Computed values

| Crystal | Space group | System | Functional | Result |
|---|---|---|---|---|
| monoclinic Lu(OH)Cl2 | P21/m, monoclinic | start: r²SCAN | GW (G₀W₀@r2SCAN) | calculated energy gap 7.64 eV |
| perovskite-type Sc3InB | - | - | r2SCAN meta-GGA | current spin polarization (I_maj − I_min)/(I_maj + I_min) 0.0 % |